Computed values

With SevenNet-0 (machine-learned potential), we obtain for Sr2TiNbO6 (strontium titanium niobium oxide) (No. 123) a unit cell volume of 130.2 Å³, a number of formula units Z of 1 and a volume per atom of 13.02 Å³.

Calculations on SrZnSbF (No. 129) with hybrid DFT (HSE06) yield a unit cell volume of 176.8 Å³ and a number of atoms in the cell of 8.

Calculations on Sc2AlN3 (scandium aluminum nitride) (No. 139) with DFT (PBEsol) yield a unit cell volume of 124.6 Å³ and a number of atoms in the cell of 12.

With revPBE, we obtain for CuAu-ordered InGaSb2 a unit cell volume of 135.8 Å³ and a number of formula units Z of 1.